Calculated properties

We ran r2SCAN on LaHfF7 (space group No. 4) and found that its depth of the self-trapped hole's level is 4.71 eV and its hole self-trapping energy is 2.121 eV.